Calculated properties

Sn₅Po₆ [C2/m]
functional: r2SCAN+rVV10
Drude plasma frequency: 3.28 eV
v_F,rms: 4.78 ×10⁵ m/s
resistivity–mean free path product (ρλ): 23.9 ×10⁻¹⁶ Ω m²
minimum plasma frequency: 3.11 eV
ω_p,max: 3.48 eV
product of resistivity and electron mean free path along the most favourable axis: 21.9 ×10⁻¹⁶ Ω m²

Zr₄Zn₂N [Fd3̄m]
functional: DFT (r2SCAN)
Drude plasma frequency: 1.67 eV
v_F,rms: 1.50 ×10⁵ m/s
resistivity–mean free path product (ρλ): 31.9 ×10⁻¹⁶ Ω m²

Ta₃Pt₄ [I4/mmm]
functional: DFT (r2SCAN)
Drude plasma frequency: 4.21 eV
v_F,rms: 5.31 ×10⁵ m/s
resistivity–mean free path product (ρλ): 15.3 ×10⁻¹⁶ Ω m²
minimum plasma frequency: 2.83 eV
ω_p,max: 4.75 eV
product of resistivity and electron mean free path along the most favourable axis: 12.3 ×10⁻¹⁶ Ω m²

TiNiAg [I4mm]
functional: DFT (r2SCAN)
Drude plasma frequency: 3.71 eV
v_F,rms: 4.44 ×10⁵ m/s
resistivity–mean free path product (ρλ): 16.7 ×10⁻¹⁶ Ω m²
minimum plasma frequency: 2.50 eV
ω_p,max: 4.18 eV
product of resistivity and electron mean free path along the most favourable axis: 13.7 ×10⁻¹⁶ Ω m²

Ti₄Ta₂Au₃C₃ [C2/c]
functional: DFT (r2SCAN)
Drude plasma frequency: 2.97 eV
v_F,rms: 3.31 ×10⁵ m/s
resistivity–mean free path product (ρλ): 20.0 ×10⁻¹⁶ Ω m²
minimum plasma frequency: 2.66 eV
ω_p,max: 3.11 eV
product of resistivity and electron mean free path along the most favourable axis: 18.6 ×10⁻¹⁶ Ω m²

Sc₂HfNi₃ [Cmmm]
functional: DFT (r2SCAN)
Drude plasma frequency: 5.23 eV
v_F,rms: 4.78 ×10⁵ m/s
resistivity–mean free path product (ρλ): 9.04 ×10⁻¹⁶ Ω m²
minimum plasma frequency: 4.66 eV
ω_p,max: 5.55 eV
product of resistivity and electron mean free path along the most favourable axis: 8.26 ×10⁻¹⁶ Ω m²

V₃IrN [Cmcm]
functional: DFT (r2SCAN)
Drude plasma frequency: 2.40 eV
v_F,rms: 1.92 ×10⁵ m/s
resistivity–mean free path product (ρλ): 18.2 ×10⁻¹⁶ Ω m²
minimum plasma frequency: 1.73 eV
ω_p,max: 2.97 eV
product of resistivity and electron mean free path along the most favourable axis: 13.4 ×10⁻¹⁶ Ω m²

YMgAu₂ [P4/mmm]
functional: DFT (r2SCAN)
Drude plasma frequency: 6.44 eV
v_F,rms: 8.69 ×10⁵ m/s
resistivity–mean free path product (ρλ): 10.8 ×10⁻¹⁶ Ω m²
minimum plasma frequency: 6.40 eV
ω_p,max: 6.51 eV
product of resistivity and electron mean free path along the most favourable axis: 9.89 ×10⁻¹⁶ Ω m²

Ti₃Fe₄Ge₄ [Immm]
functional: DFT (r2SCAN)
Drude plasma frequency: 2.31 eV
v_F,rms: 2.27 ×10⁵ m/s
resistivity–mean free path product (ρλ): 22.8 ×10⁻¹⁶ Ω m²
minimum plasma frequency: 1.91 eV
ω_p,max: 2.50 eV
product of resistivity and electron mean free path along the most favourable axis: 19.4 ×10⁻¹⁶ Ω m²

Ag₃Zn₁₂Al [P4/mmm]
functional: DFT (r2SCAN)
Drude plasma frequency: 8.36 eV
v_F,rms: 11.6 ×10⁵ m/s
resistivity–mean free path product (ρλ): 8.82 ×10⁻¹⁶ Ω m²
minimum plasma frequency: 7.67 eV
ω_p,max: 8.69 eV
product of resistivity and electron mean free path along the most favourable axis: 8.14 ×10⁻¹⁶ Ω m²

Sc₂PS [R3̄m]
functional: DFT (r2SCAN)
Drude plasma frequency: 5.02 eV
v_F,rms: 6.95 ×10⁵ m/s
resistivity–mean free path product (ρλ): 14.0 ×10⁻¹⁶ Ω m²
minimum plasma frequency: 4.65 eV
ω_p,max: 5.20 eV
product of resistivity and electron mean free path along the most favourable axis: 13.3 ×10⁻¹⁶ Ω m²

Ca₅Ir₂Bi [I4/mcm]
functional: DFT (r2SCAN)
Drude plasma frequency: 2.26 eV
v_F,rms: 3.54 ×10⁵ m/s
resistivity–mean free path product (ρλ): 36.7 ×10⁻¹⁶ Ω m²
minimum plasma frequency: 1.93 eV
ω_p,max: 2.40 eV
product of resistivity and electron mean free path along the most favourable axis: 31.4 ×10⁻¹⁶ Ω m²

MgRh3C [Pm-3m]
functional: DFT (r2SCAN)
Drude plasma frequency: 4.19 eV
v_F,rms: 3.57 ×10⁵ m/s
resistivity–mean free path product (ρλ): 10.7 ×10⁻¹⁶ Ω m²

MnPd3Zn12 [P4/mmm]
functional: DFT (r2SCAN)
Drude plasma frequency: 7.02 eV
v_F,rms: 9.08 ×10⁵ m/s
resistivity–mean free path product (ρλ): 10.1 ×10⁻¹⁶ Ω m²
minimum plasma frequency: 6.44 eV
ω_p,max: 7.29 eV
product of resistivity and electron mean free path along the most favourable axis: 9.18 ×10⁻¹⁶ Ω m²

Ca2Ag7Al3 [P2/m]
functional: DFT (r2SCAN)
Drude plasma frequency: 5.44 eV
v_F,rms: 7.46 ×10⁵ m/s
resistivity–mean free path product (ρλ): 13.6 ×10⁻¹⁶ Ω m²
minimum plasma frequency: 4.33 eV
ω_p,max: 6.20 eV
product of resistivity and electron mean free path along the most favourable axis: 10.8 ×10⁻¹⁶ Ω m²

La6SnBi5 [C2/m]
functional: r2SCAN+rVV10
Drude plasma frequency: 2.43 eV
v_F,rms: 3.94 ×10⁵ m/s
resistivity–mean free path product (ρλ): 36.3 ×10⁻¹⁶ Ω m²
minimum plasma frequency: 2.35 eV
ω_p,max: 2.50 eV
product of resistivity and electron mean free path along the most favourable axis: 33.9 ×10⁻¹⁶ Ω m²

Sr2NiPdGa4 [Amm2]
functional: DFT (r2SCAN)
Drude plasma frequency: 3.79 eV
v_F,rms: 5.26 ×10⁵ m/s
resistivity–mean free path product (ρλ): 19.7 ×10⁻¹⁶ Ω m²
minimum plasma frequency: 3.37 eV
ω_p,max: 4.37 eV
product of resistivity and electron mean free path along the most favourable axis: 15.5 ×10⁻¹⁶ Ω m²

YMgAuZn [F4̄3m]
functional: DFT (r2SCAN)
Drude plasma frequency: 5.50 eV
v_F,rms: 7.02 ×10⁵ m/s
resistivity–mean free path product (ρλ): 12.3 ×10⁻¹⁶ Ω m²

V3Rh5Pd [P63/mcm]
functional: DFT (r2SCAN)
Drude plasma frequency: 2.92 eV
v_F,rms: 2.38 ×10⁵ m/s
resistivity–mean free path product (ρλ): 16.0 ×10⁻¹⁶ Ω m²
minimum plasma frequency: 2.63 eV
ω_p,max: 3.43 eV
product of resistivity and electron mean free path along the most favourable axis: 11.4 ×10⁻¹⁶ Ω m²

Ba₂MgAg₂ [P4/mbm]
functional: DFT (r2SCAN)
Drude plasma frequency: 3.09 eV
v_F,rms: 4.29 ×10⁵ m/s
resistivity–mean free path product (ρλ): 23.6 ×10⁻¹⁶ Ω m²
minimum plasma frequency: 2.98 eV
ω_p,max: 3.14 eV
product of resistivity and electron mean free path along the most favourable axis: 23.5 ×10⁻¹⁶ Ω m²

Ca₃Pd₂Sn₄ [C2/m]
functional: DFT (r2SCAN)
Drude plasma frequency: 3.21 eV
v_F,rms: 4.63 ×10⁵ m/s
resistivity–mean free path product (ρλ): 24.6 ×10⁻¹⁶ Ω m²
minimum plasma frequency: 2.23 eV
ω_p,max: 3.97 eV
product of resistivity and electron mean free path along the most favourable axis: 16.9 ×10⁻¹⁶ Ω m²

Ba₂Mg₅Ga₃ [Ibam]
functional: DFT (r2SCAN)
Drude plasma frequency: 2.51 eV
v_F,rms: 3.16 ×10⁵ m/s
resistivity–mean free path product (ρλ): 27.6 ×10⁻¹⁶ Ω m²
minimum plasma frequency: 2.06 eV
ω_p,max: 2.76 eV
product of resistivity and electron mean free path along the most favourable axis: 23.9 ×10⁻¹⁶ Ω m²

CuAl [P6/mmm]
functional: DFT (r2SCAN)
Drude plasma frequency: 6.38 eV
v_F,rms: 9.10 ×10⁵ m/s
resistivity–mean free path product (ρλ): 11.6 ×10⁻¹⁶ Ω m²
minimum plasma frequency: 5.76 eV
ω_p,max: 7.47 eV
product of resistivity and electron mean free path along the most favourable axis: 9.13 ×10⁻¹⁶ Ω m²

LaIn₂Al [P4/mmm]
functional: DFT (r2SCAN)
Drude plasma frequency: 5.84 eV
v_F,rms: 7.92 ×10⁵ m/s
resistivity–mean free path product (ρλ): 12.4 ×10⁻¹⁶ Ω m²
minimum plasma frequency: 5.47 eV
ω_p,max: 6.02 eV
product of resistivity and electron mean free path along the most favourable axis: 11.7 ×10⁻¹⁶ Ω m²